DFT results

r2SCAN shifted to the HSE06 gap gives ScInF4 in C2/c a n(0) of 1.77, an electronic dielectric constant of 3.14, an index of refraction at 589 nm of 1.83, a birefringence in the long-wavelength limit of 0.074, an optical birefringence at 589 nm of 0.107 and a constringence of 19.
r2SCAN+rVV10 gives C12H6O2Br4 in C2 a ⟨V_Bader⟩(C) of 9.8 Å³, a ⟨V_Bader⟩(H) of 5.3 Å³, a ⟨V_Bader⟩(O) of 15.9 Å³ and a ⟨V_Bader⟩(Br) of 33.9 Å³.
r2SCAN+rVV10 predicts that Ba3LaS4 in P2/c, #13 has an averaged Ba self-IFC of 78 N/m, an averaged La self-IFC of 92 N/m and an averaged S self-IFC of 74 N/m.
r2SCAN gives ScRh2Pt in P4/mmm, #123 a hyperbolic window width of 0.00 eV and a mean imaginary part of the interband dielectric function from 800 to 2500 nm of 45.
r2SCAN+rVV10 gives C11H11NO2 in P2_1, #4 a H–N nearest-neighbor distance of 1.02 Å, a C–H nearest-neighbor distance of 1.08 Å, a C–O nearest-neighbor distance of 1.21 Å and a C–C nearest-neighbor distance of 1.39 Å.
r2SCAN gives MgIn6Bi in C2/m, #12 an occupation n_6p per Bi atom of 3.3 and a Bi 6p-band center vs. EF (occupied states) of -2.49 eV.
r2SCAN+rVV10 predicts that RbKNaBr3 in P2_1/m, #11 has a me*[010] of 0.38 m_0, an electron effective mass in a direction tilted 22 degrees from the a axis of 0.39 m_0 and an electron effective mass along a direction 4° from [101] of 0.40 m_0.
r2SCAN predicts that SrAgAl3 in Cmcm, #63 has a Bader partial charge averaged over Sr sites of 1.35 e, a Bader partial charge averaged over Ag sites of -1.79 e and a Bader partial charge averaged over Al sites of 0.15 e.
HSE06+D3(BJ) gives 2H-NbSe2 in P6_3/mmc, #194 (uniaxially strained by +1% along [11-20]) a computed band gap of 0.00 eV. In experiments on unstrained NbSe2 (2H, P63/mmc), the band gap is 0 eV (a metal, no gap).
MACE-MPA-0 (machine-learned potential) predicts that NbGeSi2O8 in Pm, #6 (remark: without LO-TO splitting) has a highest-frequency Γ mode without LO–TO splitting of 849 cm^-1.
HSE06 predicts that YAlN2 in Pmc21 has an enthalpy of formation of -1.43 eV atom⁻¹.
HSE06 + spin-orbit coupling gives Ge7Si25 in P1, #1 a relaxation-time-normalized electrical conductivity of the undoped crystal at 600 K of 0.00040 ×10¹⁸ per Ω m s and a relaxation-time-normalized electrical conductivity of the undoped crystal at 900 K of 0.023 ×10¹⁸ per Ω m s.